| Compound | Theory | Clearing potential [eV] | Mean surface stress [N/m] | Distance to a phase boundary [eV] | Segregation energy [eV] |
|---|---|---|---|---|---|
| Sn impurity in strained Ge(001) under Se (ε = +1%, Δμ_Se = −0.35 eV) | LDA | -0.617 | 1.23 | 0.27 | -0.470 |